According to r2SCAN+U, α-quartz-type ferric orthophosphate has a separation of the two highest valence bands in the VBM spin channel of 0.05 eV.
According to r2SCAN meta-GGA, LaCuN (P42/mmc) has a c-axis resistivity–mean free path product of 18.05 10⁻¹⁶ Ω m².
According to DFT (PBEsol), HfTaNbC3 (P3m1) (+2.4% biaxial strain in the (11-20) plane, other dimensions held) has a density of electronic states g(E) within roughly 0.2 eV on either side of the Fermi level of 0.304 states/eV per atom, a ħω_p (directional average) of 5.579 eV, a ρ0λ averaged over transport directions of 11.35 10⁻¹⁶ Ω m² and an avg. in-plane stress (+ = tension) of 15.84 GPa.
At the r2SCAN meta-GGA level, CrSi4P4 (P1) shows a K0 of 100 GPa.
At the DFT (PBEsol) level, YGe3 (Cmcm) shows a heat of formation of -0.54 eV per atom.
At the HSE06 hybrid DFT level, K2Tl2CrCl6 (C2/m) shows a maximum absolute local magnetic moment on Cr (atomic-sphere integration) of 3.48 μB.
According to r2SCAN meta-GGA, KBa3NbO6 (R-3c) (for T = 300 K) has a median MFP of heat-carrying phonons of 32 nm, a thermal-conductivity-weighted median phonon group velocity of 2.3 km/s and a median τ of heat-carrying phonons of 13 ps.
According to r2SCAN meta-GGA, phosphorus dissolved at low concentration in Nb3N (Pnma) has a N-site substitutional solution enthalpy of P of -0.35 eV, a heat of solution of phosphorus on the nitrogen sublattice at the solubility limit of 2.56 eV and a volume change per P atom substituting for N of 10.9 Å³.
According to r2SCAN with HSE06's shift, amorphous Ta67Nb24La9 oxide (remark: a learned potential made the glass) has a calculated E_Tauc of 4.397 eV and an index of refraction at 633 nm of 2.176.
According to DFT (PBEsol), La2CuSn6 (Amm2) has an arithmetic mean of the Voigt and Reuss shear moduli of 42.20 GPa, an E_Hill of 104.4 GPa, a VRH Poisson's ratio of 0.237, a longitudinal wave velocity of the polycrystalline aggregate of 4.050 km/s, a transverse sound velocity vt of the polycrystalline aggregate of 2.379 km/s and an elastic-constant Debye temperature TD of 264.8 K.
At the HSE06 hybrid DFT level, Mn2Al3Ga3 (Cmm2) shows a calculated bandgap energy of 0.00 eV.
According to r2SCAN meta-GGA, Ag6SeF12 (R-3) (remark: has imaginary modes; without LO-TO splitting) has a top zone-centre optical mode of 486 cm⁻¹.
At the r2SCAN+rVV10 shifted to the HSE06 gap level, NaAgUSe3 (Cmcm) shows a long-wavelength refractive index of 2.52, an ion-clamped dielectric constant of 6.33, an index of refraction at 589 nm of 2.77, a birefringence in the long-wavelength limit of 0.217, an optical birefringence at 589 nm of 0.451 and an E_onset (direct absorption, α = 1/μm) of 2.34 eV.
At the r2SCAN meta-GGA level, Cu15Si4-type Li15Ge4 shows a phonon cutoff energy of 56 meV.
At the DFT (PBEsol) level, Cr2FeP3 (Pnma) shows a cell volume per atom of 11.4 Å3/atom.
According to r2SCAN+rVV10, NaAgHfCl6 (P-31c) has an electron effective mass of 4.30 m₀.